Task: estimate the r2SCAN+rVV10 result for SrHgGeSe4 (Ama2).
Answer: mean on-site force constant Φii of Sr 57 N/m, mean on-site force constant Φii of Hg 72 N/m, mean on-site force constant Φii of Ge 218 N/m and mean on-site force constant Φii of Se 107 N/m

Task: estimate the r2SCAN+rVV10 result for tetragonal Cd2SeS (I-42d).
Answer: mean on-site force constant Φii of Cd 93 N/m, mean on-site force constant Φii of Se 121 N/m and mean on-site force constant Φii of S 126 N/m

Q: What does r2SCAN meta-GGA give for trigonal titanium oxide (Ti6O) (P-31m)?
A: The mean on-site force constant Φii of Ti is 152 N/m and the mean on-site force constant Φii of O is 198 N/m.

Task: estimate the r2SCAN meta-GGA result for rhombohedral magnesium titanium fluoride (MgTiF6) (R-3).
Answer: mean on-site force constant Φii of Mg 182 N/m, mean on-site force constant Φii of Ti 520 N/m and mean on-site force constant Φii of F 142 N/m

Q: What does r2SCAN meta-GGA give for tetragonal cadmium beryllium sulfide (Cd3BeS4) (I-42m)?
A: The mean on-site force constant Φii of Cd is 98 N/m, the mean on-site force constant Φii of Be is 112 N/m and the mean on-site force constant Φii of S is 138 N/m.

Q: What does r2SCAN meta-GGA give for AgAuF6 (R-3)?
A: The mean on-site force constant Φii of Ag is 131 N/m, the mean on-site force constant Φii of Au is 791 N/m and the mean on-site force constant Φii of F is 114 N/m.

Task: estimate the r2SCAN meta-GGA result for Zr5Te4 (I4/m).
Answer: mean on-site force constant Φii of Zr 140 N/m and mean on-site force constant Φii of Te 130 N/m

Q: What does r2SCAN meta-GGA give for wurtzite-stannite Li2CdGeS4?
A: The mean on-site force constant Φii of Li is 49 N/m, the mean on-site force constant Φii of Cd is 91 N/m, the mean on-site force constant Φii of Ge is 268 N/m and the mean on-site force constant Φii of S is 135 N/m.

Q: What does r2SCAN meta-GGA give for orthorhombic ZnSiAsP (I212121)?
A: The mean on-site force constant Φii of Zn is 113 N/m, the mean on-site force constant Φii of Si is 229 N/m, the mean on-site force constant Φii of As is 197 N/m and the mean on-site force constant Φii of P is 198 N/m.

Q: What does r2SCAN meta-GGA give for Zn4Se3S (R3m)?
A: The mean on-site force constant Φii of Zn is 102 N/m, the mean on-site force constant Φii of Se is 148 N/m and the mean on-site force constant Φii of S is 135 N/m.

Q: What does r2SCAN meta-GGA give for orthorhombic Ti4GeSi7 (I212121)?
A: The mean on-site force constant Φii of Ti is 229 N/m, the mean on-site force constant Φii of Ge is 148 N/m and the mean on-site force constant Φii of Si is 136 N/m.

Task: estimate the r2SCAN meta-GGA result for BaHg2O2Cl2 (P4/mbm).
Answer: mean on-site force constant Φii of Ba 72 N/m, mean on-site force constant Φii of Hg 187 N/m, mean on-site force constant Φii of O 166 N/m and mean on-site force constant Φii of Cl 38 N/m

Q: What does r2SCAN+U give for trigonal BiFeSbO6 (P-3)?
A: The mean on-site force constant Φii of Bi is 227 N/m, the mean on-site force constant Φii of Fe is 258 N/m, the mean on-site force constant Φii of Sb is 542 N/m and the mean on-site force constant Φii of O is 193 N/m.

Q: What does r2SCAN meta-GGA give for monoclinic barium strontium bismuth oxide (BaSrBi2O6) (P21)?
A: The mean on-site force constant Φii of Ba is 90 N/m, the mean on-site force constant Φii of Sr is 95 N/m, the mean on-site force constant Φii of Bi is 301 N/m and the mean on-site force constant Φii of O is 111 N/m.

Q: What does r2SCAN+U give for rhombohedral zinc gallium vanadium oxide (Zn2GaV3O8) (R-3)?
A: The mean on-site force constant Φii of Zn is 163 N/m, the mean on-site force constant Φii of Ga is 271 N/m, the mean on-site force constant Φii of V is 323 N/m and the mean on-site force constant Φii of O is 224 N/m.

Task: estimate the r2SCAN meta-GGA result for orthorhombic Y3Rh3Ga8 intermetallic (Immm).
Answer: mean on-site force constant Φii of Y 96 N/m, mean on-site force constant Φii of Rh 145 N/m and mean on-site force constant Φii of Ga 114 N/m

Task: estimate the r2SCAN meta-GGA result for tetragonal potassium platinum hydride (K3PtH5) (P4/mbm).
Answer: mean on-site force constant Φii of K 31 N/m, mean on-site force constant Φii of Pt 341 N/m and mean on-site force constant Φii of H 78 N/m

Q: What does r2SCAN+rVV10 give for orthorhombic strontium bismuth phosphide (Sr3BiP) (Pnma)?
A: The mean on-site force constant Φii of Sr is 64 N/m, the mean on-site force constant Φii of Bi is 53 N/m and the mean on-site force constant Φii of P is 97 N/m.

Task: estimate the r2SCAN meta-GGA result for cubic BaSrCaSeO6 (F-43m).
Answer: mean on-site force constant Φii of Ba 127 N/m, mean on-site force constant Φii of Sr 65 N/m, mean on-site force constant Φii of Ca 188 N/m, mean on-site force constant Φii of Se 650 N/m and mean on-site force constant Φii of O 200 N/m

Task: estimate the r2SCAN+rVV10 result for orthorhombic cesium gold titanium telluride (Cs2Au2TiTe4) (C222).
Answer: mean on-site force constant Φii of Cs 27 N/m, mean on-site force constant Φii of Au 57 N/m, mean on-site force constant Φii of Ti 179 N/m and mean on-site force constant Φii of Te 105 N/m

Task: estimate the r2SCAN+rVV10 result for ZnSnSbAs (I212121).
Answer: mean on-site force constant Φii of Zn 95 N/m, mean on-site force constant Φii of Sn 151 N/m, mean on-site force constant Φii of Sb 144 N/m and mean on-site force constant Φii of As 139 N/m

Task: estimate the r2SCAN+rVV10 result for monoclinic silver tin telluride (Ag2Sn3Te4) (C2/m).
Answer: mean on-site force constant Φii of Ag 49 N/m, mean on-site force constant Φii of Sn 39 N/m and mean on-site force constant Φii of Te 67 N/m

Q: What does r2SCAN meta-GGA give for K2Pb(OH)6 (R-3)?
A: The mean on-site force constant Φii of K is 39 N/m, the mean on-site force constant Φii of Pb is 371 N/m, the mean on-site force constant Φii of O is 330 N/m and the mean on-site force constant Φii of H is 253 N/m.

Task: estimate the r2SCAN+U result for ZnMn3O7 (R-3).
Answer: mean on-site force constant Φii of Zn 167 N/m, mean on-site force constant Φii of Mn 475 N/m and mean on-site force constant Φii of O 252 N/m

Q: What does r2SCAN meta-GGA give for Rb2SnSi3O9 (P63/m)?
A: The mean on-site force constant Φii of Rb is 38 N/m, the mean on-site force constant Φii of Sn is 465 N/m, the mean on-site force constant Φii of Si is 752 N/m and the mean on-site force constant Φii of O is 332 N/m.

Q: What does r2SCAN meta-GGA give for rhombohedral magnesium zirconium nitride (MgZr2N) (R-3m)?
A: The mean on-site force constant Φii of Mg is 60 N/m, the mean on-site force constant Φii of Zr is 186 N/m and the mean on-site force constant Φii of N is 172 N/m.

Q: What does r2SCAN meta-GGA give for alpha-CuInSe2?
A: The mean on-site force constant Φii of Cu is 57 N/m, the mean on-site force constant Φii of In is 130 N/m and the mean on-site force constant Φii of Se is 127 N/m.

Q: What does r2SCAN meta-GGA give for orthorhombic potassium yttrium fluoride (K2YF5) (Pnma)?
A: The mean on-site force constant Φii of K is 49 N/m, the mean on-site force constant Φii of Y is 289 N/m and the mean on-site force constant Φii of F is 84 N/m.

Task: estimate the r2SCAN meta-GGA result for monoclinic Lu2Si2O7 (C2/m).
Answer: mean on-site force constant Φii of Lu 263 N/m, mean on-site force constant Φii of Si 725 N/m and mean on-site force constant Φii of O 310 N/m

Q: What does r2SCAN meta-GGA give for cubic La6Mg22Al intermetallic (Fm-3m)?
A: The mean on-site force constant Φii of La is 50 N/m, the mean on-site force constant Φii of Mg is 54 N/m and the mean on-site force constant Φii of Al is 44 N/m.

Q: What does r2SCAN meta-GGA give for orthorhombic Sm(SeO3)Cl (Pnma)?
A: The mean on-site force constant Φii of Sm is 208 N/m, the mean on-site force constant Φii of Se is 548 N/m, the mean on-site force constant Φii of Cl is 52 N/m and the mean on-site force constant Φii of O is 231 N/m.

Task: estimate the r2SCAN+U result for monoclinic VO(SeO3) (P21/c).
Answer: mean on-site force constant Φii of V 483 N/m, mean on-site force constant Φii of Se 506 N/m and mean on-site force constant Φii of O 250 N/m